## triclinic MgSc₄Si₂ [P1̄]
r²SCAN results
remark: the magnetic order is undecided
maximum local moment m_max: 0.23 μB
Js: 0.00 T
magnitude of the spin polarization at the Fermi level: 0.00 %
min(E_non-FM) − EFM: -1 meV per magnetic atom

## orthorhombic AsPdTb [Pnma], gap: HSE06, wavelength: 193, period: 100, width: 30, height: 150
r2SCAN, with independent particles results
Re(ñ) of the film at 193 nm: 2.09
imaginary part of the film's refractive index at 193 nm: 1.93